First-principles data

## tantalum dinitride in Pcca, no. 54
DFT (r2SCAN) results
volume of the unit cell (12 atoms): 118.9 Å³
volume per atom: 9.910 Å³

## InGaPSb in Pmm2
DFT-PBEsol results
unit cell volume: 107.4 Å³
number of formula units Z: 1